DFT results

compound & symmetry & system & theory & result & measured \\
\hline
hexagonal Np5Ge4 & P6_3/mcm & - & DFT (r2SCAN) & formation energy relative to the convex hull 71 meV per atom; cohesive energy 4.75 eV per atom; N(E_F) 1.20 per eV per atom; band-structure Sommerfeld coefficient γ_band 25.47 mJ/(mol K²); mass density 11.63 g/cm³; SOC-corrected formation energy -0.563 eV per atom & - \\
Y2Mo4Al3C3 & C2/c & - & DFT (r2SCAN) & formation energy relative to the convex hull 0.0 meV per atom; cohesive energy 5.81 eV per atom; N(E_F) 0.57 per eV per atom; band-structure Sommerfeld coefficient γ_band 16.1 mJ/(mol K²); mass density 6.24 g/cm³ & - \\
tetragonal CaMnNiP2 & I-4m2 & - & PBEsol+DMFT & coefficient of the T-linear term in the electronic heat capacity 15.705 mJ/(mol K²) & - \\
ZnCo3O7 & R-3 & - & r²SCAN+U & constant-volume heat capacity (Cv, 50 K) 16 J/(mol K); constant-volume heat capacity (Cv, 100 K) 55 J/(mol K); constant-volume heat capacity (Cv, 200 K) 135 J/(mol K); constant-volume heat capacity (Cv, 298 K) 189 J/(mol K); constant-volume heat capacity (Cv, 600 K) 248 J/(mol K); constant-volume heat capacity (Cv, 1000 K) 264 J/(mol K) & - \\
tetragonal CaNi2Zn2 & I4/mmm & - & DFT (r2SCAN) & formation energy relative to the convex hull 68 meV per atom; cohesive energy 3.08 eV per atom; N(E_F) 0.39 per eV per atom; band-structure Sommerfeld coefficient γ_band 4.60 mJ/(mol K²); mass density 5.90 g/cm³ & - \\
rhombohedral MgAu4Zn2Ga & R-3m & - & DFT (r2SCAN) & formation energy relative to the convex hull 60 meV per atom; cohesive energy 2.92 eV per atom; N(E_F) 0.24 per eV per atom; band-structure Sommerfeld coefficient γ_band 4.56 mJ/(mol K²); mass density 12.89 g/cm³; SOC-corrected formation energy -0.281 eV per atom & - \\
tetragonal TiW2Si6 & I4/mmm & - & r²SCAN, quasi-harmonic to first order, at constant pressure, with the electrons' part, if any & constant-pressure heat capacity C_p at 300 K computed with the r2SCAN functional 197.1 J/(mol K) & - \\
tetragonal LaRu2In2C & P4/mmm & - & PBEsol+DMFT & coefficient of the T-linear term in the electronic heat capacity 10.278 mJ/(mol K²) & - \\
LaCoAs2 & P4/nmm & - & DFT (r2SCAN) & formation energy relative to the convex hull 111 meV per atom; cohesive energy 4.51 eV per atom; N(E_F) 0.52 per eV per atom; band-structure Sommerfeld coefficient γ_band 4.92 mJ/(mol K²); mass density 7.12 g/cm³ & - \\
Y2NBrCl & P3m1 & - & r²SCAN+rVV10 & formation energy relative to the convex hull 2 meV per atom; cohesive energy 5.42 eV per atom; N(E_F) 0.27 per eV per atom; band-structure Sommerfeld coefficient γ_band 3.15 mJ/(mol K²); mass density 4.79 g/cm³ & - \\
Eu2CuS3 & Pnma & - & DFT (r2SCAN) & formation energy relative to the convex hull 0.0 meV per atom; cohesive energy 4.68 eV per atom; N(E_F) 1.13 per eV per atom; band-structure Sommerfeld coefficient γ_band 16.02 mJ/(mol K²); mass density 6.07 g/cm³ & density 5.85 g/cm³ (orthorhombic, X-ray density) \\
orthorhombic CdS & Cmc2_1 & - & PET-OMAD-S (machine-learned potential) & average linear thermal expansion coefficient at 300 K 3.204 10⁻⁶/K; mode-averaged Grüneisen parameter at T = 300 K 0.372; heat capacity at constant pressure (300 K) 46.38 J/(mol K); entropy (298.15 K) 73.30 J/(mol K) & CdS (P63mc): heat capacity 47.6 J/(mol K) (300 K); CdS (hexagonal, P63mc): linear thermal expansion coefficient 4 10⁻⁶/K (300 K); CdS (wurtzite, P63mc): Grüneisen parameter -0.8 (low-temperature limit, from thermal expansion), standard entropy 71 J/(mol K) (298 K) \\
monoclinic CuSeO4 & P2_1/m & - & DFT (r2SCAN) & lattice vibrational entropy at 50 K 9.0 J/(mol K); lattice vibrational entropy at 100 K 32.4 J/(mol K); lattice vibrational entropy at 200 K 80.4 J/(mol K); lattice vibrational entropy at 298 K 120.0 J/(mol K); lattice vibrational entropy at 600 K 207.0 J/(mol K); lattice vibrational entropy at 1000 K 279.0 J/(mol K) & - \\
rhombohedral Sb4Te3 & R-3m & - & r²SCAN+rVV10 & V(300 K) 32.64 Å³ per atom; density ρ at T = 300 K 6.32 g/cm³; static bulk modulus B_0 31 GPa; bulk modulus B at 0 K 31 GPa; bulk modulus B at 300 K 26 GPa; isobaric heat capacity at 300 K 174.3 J/(mol K) & - \\
anti-CdI2-type Ti2O & P-3m1 & - & PBEsol+DMFT & coefficient of the T-linear term in the electronic heat capacity 2.940 mJ/(mol K²) & - \\
BaSr2Pd9 & R-3m & - & DFT (r2SCAN) & formation energy relative to the convex hull 0.0 meV per atom; cohesive energy 4.08 eV per atom; N(E_F) 0.84 per eV per atom; band-structure Sommerfeld coefficient γ_band 23.6 mJ/(mol K²); mass density 8.93 g/cm³ & - \\
orthorhombic NdAsS & Pnma & - & DFT (r2SCAN) & formation energy relative to the convex hull 0.0 meV per atom; N(E_F) 0.005 per eV per atom; band-structure Sommerfeld coefficient γ_band 0.033 mJ/(mol K²); mass density 6.11 g/cm³ & - \\
monoclinic PdGeSeS2 & C2/m & - & r²SCAN+rVV10 & constant-volume heat capacity (Cv, 50 K) 31.5 J/(mol K); constant-volume heat capacity (Cv, 100 K) 66.0 J/(mol K); constant-volume heat capacity (Cv, 200 K) 100.5 J/(mol K); constant-volume heat capacity (Cv, 298 K) 112.5 J/(mol K); constant-volume heat capacity (Cv, 600 K) 121.5 J/(mol K); constant-volume heat capacity (Cv, 1000 K) 123.5 J/(mol K) & - \\
monoclinic Ba4LaPt3O12 & C2/m & - & DFT (r2SCAN) & formation energy relative to the convex hull 6 meV per atom; cohesive energy 5.23 eV per atom; N(E_F) 0.41 per eV per atom; band-structure Sommerfeld coefficient γ_band 19.6 mJ/(mol K²); mass density 7.74 g/cm³; SOC-corrected formation energy -2.094 eV per atom & - \\
orthorhombic CaNiZn4 & Pmma & - & DFT (r2SCAN) & formation energy relative to the convex hull 68 meV per atom; cohesive energy 2.33 eV per atom; N(E_F) 0.45 per eV per atom; band-structure Sommerfeld coefficient γ_band 6.36 mJ/(mol K²); mass density 5.98 g/cm³ & - \\
orthorhombic ScGe2NbO6 & Amm2 & - & PET-OMAD-S (machine-learned potential) & lowest zone-centre optic mode frequency (negative when imaginary) 92.44 cm⁻¹; average linear thermal expansion coefficient at 300 K 3.630 10⁻⁶/K; mode-averaged Grüneisen parameter at T = 300 K 0.378; heat capacity at constant pressure (300 K) 199.5 J/(mol K); entropy (298.15 K) 223.9 J/(mol K) & - \\
CuNi & P-3m1 & 4 + 4 superlattice & PBEsol+DMFT & coefficient of the T-linear term in the electronic heat capacity 21.78 mJ/(mol K²) & - \\
FeMo3S4 & P-1 & - & DFT (r2SCAN) & constant-volume heat capacity (Cv, 50 K) 27.2 J/(mol K); constant-volume heat capacity (Cv, 100 K) 83.2 J/(mol K); constant-volume heat capacity (Cv, 200 K) 151.2 J/(mol K); constant-volume heat capacity (Cv, 298 K) 175.2 J/(mol K); constant-volume heat capacity (Cv, 600 K) 192.8 J/(mol K); constant-volume heat capacity (Cv, 1000 K) 196.8 J/(mol K) & - \\
orthorhombic Ta14NbRh & Cmmm & - & DFT (r2SCAN) & formation energy relative to the convex hull 15 meV per atom; cohesive energy 7.79 eV per atom; N(E_F) 1.01 per eV per atom; band-structure Sommerfeld coefficient γ_band 38.1 mJ/(mol K²); mass density 16.01 g/cm³; SOC-corrected formation energy -0.088 eV per atom & - \\
trigonal VMoN & P31m & - & PBEsol+DMFT & coefficient of the T-linear term in the electronic heat capacity 6.903 mJ/(mol K²) & - \\
monoclinic Zn2MnPd2O8 & C2/m & - & a learned potential, harmonic, on a structure that the potential relaxed and DFT didn't & first phononic band gap edge ratio from a machine-learned interatomic potential (upper/lower, 1 when there is no gap) 1.06; E_ZP (ML potential) 73.8 meV per atom; MLIP vibrational entropy S_vib at 298 K 218 J/(mol K) & - \\
tetragonal HfVSi & I4/mmm & - & DFT (r2SCAN) & formation energy relative to the convex hull 18 meV per atom; cohesive energy 6.00 eV per atom; N(E_F) 0.41 per eV per atom; band-structure Sommerfeld coefficient γ_band 2.91 mJ/(mol K²); mass density 8.95 g/cm³; SOC-corrected formation energy -0.767 eV per atom & - \\
orthorhombic Sr2LaTaN4 & Pmn2_1 & - & DFT (r2SCAN) & constant-volume heat capacity (Cv, 50 K) 41.6 J/(mol K); constant-volume heat capacity (Cv, 100 K) 86.4 J/(mol K); constant-volume heat capacity (Cv, 200 K) 136.8 J/(mol K); constant-volume heat capacity (Cv, 298 K) 162.4 J/(mol K); constant-volume heat capacity (Cv, 600 K) 188.0 J/(mol K); constant-volume heat capacity (Cv, 1000 K) 195.2 J/(mol K) & - \\
tetragonal La4Ge2AsCl & I4/mmm & - & r²SCAN+rVV10 & formation energy relative to the convex hull 10 meV per atom; cohesive energy 5.20 eV per atom; N(E_F) 0.23 per eV per atom; band-structure Sommerfeld coefficient γ_band 4.24 mJ/(mol K²); mass density 5.81 g/cm³ & - \\
tetragonal CrRu2Zn & P4/mmm & - & DFT (r2SCAN) & formation energy relative to the convex hull 83 meV per atom; cohesive energy 4.36 eV per atom; N(E_F) 0.80 per eV per atom; band-structure Sommerfeld coefficient γ_band 7.56 mJ/(mol K²); mass density 10.13 g/cm³ & - \\
trigonal Mo2W7 & P-3m1 & - & PBEsol+DMFT & coefficient of the T-linear term in the electronic heat capacity 10.548 mJ/(mol K²) & - \\
tetragonal Er2FeGa8 & P4/mmm & - & DFT (r2SCAN) & formation energy relative to the convex hull 10 meV per atom; N(E_F) 0.32 per eV per atom; band-structure Sommerfeld coefficient γ_band 8.4 mJ/(mol K²); mass density 8.13 g/cm³; net magnetic moment excluding 4f moments 0.00 μB per formula unit & - \\